DFT results

| crystal | symmetry | case | theory | result |
|---|---|---|---|---|
| Sr2Cu5Zn5 | Pmmm | - | r²SCAN | energy above hull 24 meV/atom; cohesive energy 2.70 eV/atom; states at Fermi level 0.42 per eV per atom; unenhanced Sommerfeld coefficient 11.8 mJ/(mol K²); density 6.70 g/cm³ |
| Cs2ScTe3O12 | R-3m, no. 166 | - | r²SCAN | energy above hull 0.0 meV/atom; cohesive energy 4.20 eV/atom; states at Fermi level 0.32 per eV per atom; unenhanced Sommerfeld coefficient 13.5 mJ/(mol K²); density 5.30 g/cm³; formation energy with spin-orbit coupling -1.613 eV/atom |
| ScVN2 | R-3m, no. 166 | using the ScTiN2 cell parameters | PBEsol+DMFT | electronic heat capacity coefficient γ 8.828 mJ/(mol K²) |
| Ni5Si | Cmmm, no. 65 | - | r²SCAN | isochoric heat capacity (50 K) 19.2 J/(mol K); isochoric heat capacity (100 K) 69.6 J/(mol K); isochoric heat capacity (200 K) 119.4 J/(mol K); isochoric heat capacity (298 K) 135.0 J/(mol K); isochoric heat capacity (600 K) 145.8 J/(mol K); isochoric heat capacity (1000 K) 148.2 J/(mol K) |